Computed values

NaLiMgSiTe₄ (I-4) | HSE06 | conventional cell volume (16 atoms): 516.0 Å³